First-principles data

Q: What does r2SCAN+rVV10 give for TiSe2 (P63mc)?
A: The abs. cross section per particle volume (small sphere in water, 400–700 nm) is 15 μm²/μm³ and the abs. cross section per particle volume (small sphere in water, 700–1350 nm) is 3.5 μm²/μm³.

Q: What does HSE give for Nb$_8$Au (I4/mmm, no. 139)?
A: The formation enthalpy is -0.1 eV per atom.

Task: estimate the r²SCAN result for SrGeOS$_2$ (P2$_1$2$_1$2$_1$, no. 19).
Answer: Bader partial charge averaged over Sr sites 1.62 e, Bader partial charge averaged over Ge sites 1.91 e, Bader partial charge averaged over O sites -1.33 e and Bader partial charge averaged over S sites -1.10 e

Task: estimate the r²SCAN result for Hf$_4$FeCo$_3$ (I4/mmm, no. 139).
Answer: Im ε$_{inter}$ at ħω = 3 eV 17 and Im ε$_{inter}$ at ħω = 5 eV 12